First-principles data

When TlMgUCl6 [#163] is calculated with r2SCAN+U, the ΔE to next VB (same spin) is 0.00 eV and the ΔE to VB top of opposite spin is 2.40 eV.